DFT (r2SCAN) predicts that FeRh₈ (I4/mmm, No. 139) has an elastic constant C11 of 474 GPa, an elastic constant C12 of 120 GPa, an elastic constant C13 of 195 GPa, an elastic constant C33 of 396 GPa, an elastic constant C44 of 177 GPa and an elastic constant C66 of 99.3 GPa. DFT (r2SCAN) predicts that a self-trapped hole in MgPd2PtO6 (Cmmm) (remark: no self-trapped carrier was found) has a trapping energy E_trap of 0.00 eV.